crystal	space group	functional	result
orthorhombic BaCuV2O7	Pnma	r2SCAN+U	magnetic moment at the Cu site 0.73 μB
orthorhombic MnAu2Sn6	Immm	r²SCAN	magnetic moment at the Mn site 3.79 μB
orthorhombic NiUS3	Pnma	r²SCAN	magnetic moment at the U site 1.92 μB
FeRhIrAl	F-43m	r²SCAN	magnetic moment at the Fe site 3.43 μB; magnetic moment at the Rh site 0.67 μB; magnetic moment at the Ir site 0.60 μB
cubic CrFe12Ge3	Pm-3m	r²SCAN	magnetic moment at the Cr site -2.31 μB; magnetic moment at the Ge site -0.06 μB
tetragonal Cs2RhBr2F4	I4/mmm	r2SCAN+rVV10	magnetic moment at the Rh site 0.61 μB; magnetic moment at the F site 0.06 μB
orthorhombic Tl2CuCrS4	Fddd	r²SCAN	magnetic moment at the Cu site -0.07 μB; magnetic moment at the Cr site 1.24 μB; magnetic moment at the S site -0.06 μB
Li2YMnSe4	P2/m	r²SCAN	magnetic moment at the Mn site 4.06 μB